First-principles data

monoclinic HfO2, N_O-Ca_Hf associate by DFT (r2SCAN) (remark: the host may rearrange around Ca_Hf–N_O(+5); Ca_Hf–N_O(+5) may not be converged; the host may rearrange around Ca_Hf–N_O(+4); Ca_Hf–N_O(+4) may not be converged) -> (+5/+4) transition level above the valence band -0.48 eV
rhombohedral BaTiO3, V_Ti by hybrid DFT (HSE06) -> (+2/+1) double donor level above the valence band 0.48 eV, (+2/+1) double donor level below the conduction band 3.73 eV
La2GaN3 (C2/c, monoclinic), La_Ga by hybrid DFT (HSE06) -> (+1/0) donor level above the valence band 0.58 eV, (+1/0) donor level below the conduction band 2.05 eV, (0/-2) transition level above the valence band 2.60 eV, (0/-2) transition level below the conduction band 0.02 eV
Ca2VO4Cl (Pbcm), N on O's site, site 8e at 0.46 0.23 0.62 by r2SCAN with HSE06 band edges -> (+3/+2) triple donor level above the valence band 0.39 eV, (+3/+2) triple donor level below the conduction band 4.54 eV, (+2/+1) double donor level above the valence band 0.78 eV, (+2/+1) double donor level below the conduction band 4.15 eV, (+1/0) donor level above the valence band 1.75 eV, (+1/0) donor level below the conduction band 3.18 eV